First-principles data

Nb3Co4B7 (Cmcm) was studied in r2SCAN+SOC, where its spin magnetization equals 0.12 T. Sc2Co2Ni15 (R-3m) was studied in r2SCAN+SOC, where its spin magnetization equals 0.59 T. Within r2SCAN+SOC, HfFe4Sn (F-43m) is found to have a spin magnetization of 1.26 T. Ni3Cu3Se8 (R-3m) was studied in r2SCAN+SOC, where its spin magnetization equals 0.08 T.